Computed values

compound & space group & functional & result \\
\hline
1T-titanium ditelluride & P-3m1 & HSE06+D3 & cell volume V 73.47 Å³; number of atoms in the cell 3 \\
MgHfAg4 & Cmmm & optB88-vdW & cell volume V 218.1 Å³; number of atoms in the cell 12; volume per atom 18.18 Å³ \\
Mo2Ti2V & R-3m & MACE-MPA-0 (machine-learned potential) & cell volume V (hexagonal axes, Z = 3) 233.5 Å³ \\
Ac2SnTe & I41/amd & r2SCAN+rVV10 & cell volume V 621.4 Å³; number of atoms in the cell 16 \\
AsKSSn & P3m1 & DFT (r2SCAN) & cell volume V 121.6 Å³; number of formula units Z 1 \\
Mg2OS3Sn & Cm & r2SCAN+D3(BJ) & cell volume V 294.0 Å³; number of atoms in the cell 14 \\
trinickel boride & Pnma & DFT-LDA & cell volume V 141.1 Å³; number of atoms in the cell 16 \\
Co9TiVW & R3m & DFT (r2SCAN) & cell volume V (hexagonal axes, 36 atoms) 394.9 Å³; volume per atom 10.97 Å³ \\
C6H8KN5O2 & C2/c & r2SCAN+rVV10 & cell volume V 930.2 Å³; number of formula units Z 4 \\
AlGd3Mg2O12Si2 & I41/acd & DFT (r2SCAN) & cell volume V (Z = 8) 1818 Å³ \\
AlOPZn & P1 & r2SCAN+rVV10 & cell volume V (Z = 18) 1133 Å³ \\
Tl2Cu2SnSe4 & C222 & hybrid DFT (HSE06) & cell volume V 482.8 Å³; number of formula units Z 2 \\
Fe2PtRu & P4/mmm & PET-OMat-S (machine-learned potential) & cell volume V (4 atoms) 52.68 Å³; volume per atom 13.17 Å³ \\
AlGa2In2N5 & R-3m & MACE-MPA-0 (machine-learned potential) & cell volume V (hexagonal axes, 30 atoms) 323.1 Å³ \\
BrSe4Sn4 & I4/m & r2SCAN+rVV10 & cell volume V 517.5 Å³; number of atoms in the cell 18; volume per atom 28.75 Å³ \\
zirconium mononitride & P63/mmc & MACE-MPA-0 (machine-learned potential) & cell volume V 49.11 Å³; number of atoms in the cell 4 \\
CuRb2Se4V & Fddd & DFT (PBE) & cell volume V 1984 Å³; number of atoms in the cell 64; volume per atom 31.00 Å³ \\
BRbSe2 & C2/c & r2SCAN+rVV10 & cell volume V 420.6 Å³; number of formula units Z 4 \\
CdMg3S4 & P-43m & DFT (PBEsol) & cell volume V 184.4 Å³; number of formula units Z 1 \\
GaMn3V2 & P-3m1 & DFT (r2SCAN) & cell volume V (Z = 1) 81.30 Å³; volume per atom 13.55 Å³ \\
HfN5Nb2Zr2 & R3m & PET-OMAD-S (machine-learned potential) & cell volume V (hexagonal axes, 30 atoms) 335.2 Å³ \\
Ba2PbUO6 & P21/c & DFT (r2SCAN) & cell volume V (Z = 2) 353.4 Å³ \\
AlLiY4Zn2 & R-3m & r2SCAN+D3(BJ) & cell volume V (hexagonal axes, Z = 3) 553.8 Å³; volume per atom 23.07 Å³ \\
PtRhNiAl3 & Cmmm & DFT (PBEsol) & cell volume V 313.6 Å³; number of atoms in the cell 24 \\
beta-cobalt(II) pyrophosphate & - & CHGNet 0.3.0 (machine-learned potential) & cell volume V (Z = 2) 244.2 Å³ \\
As4Ga5P & Imm2 & GFN1-xTB (tight binding) & cell volume V (20 atoms) 473.7 Å³; volume per atom 23.69 Å³ \\
CdPb3S5Sn & R3m & DFT (r2SCAN) & cell volume V (hexagonal axes, 30 atoms) 746.4 Å³ \\
vanadyl arsenate & P4/nmm & BEEF-vdW & cell volume V (14 atoms) 195.9 Å³; volume per atom 13.99 Å³ \\
silicon dioxide & I41/amd & SevenNet-l3i5+D3(BJ) (machine-learned potential) & cell volume V 103.9 Å³; number of formula units Z 4 \\
Pd2GaSi & P63/mmc & DFT (r2SCAN) & cell volume V 122.2 Å³; number of atoms in the cell 8 \\
PtCd3Ag & Cm & PET-OMat-S (machine-learned potential) & cell volume V 190.8 Å³; number of formula units Z 2 \\
CdCu2O4 & I41/a & SevenNet-l3i5 (machine-learned potential) & cell volume V 314.1 Å³; number of formula units Z 4; volume per atom 11.22 Å³ \\